Computed values

Crystal & Space group & Method & Result \\
\hline
half-Heusler lithium zinc phosphide & - & optB88-vdW & cell volume V (12 atoms) 189.8 Å³; volume per atom 15.82 Å³ \\
W₃Mo₂O₁₅ & Pnma, no. 62 & r²SCAN+rVV10 & cell volume V 1040 Å³; number of formula units Z 4 \\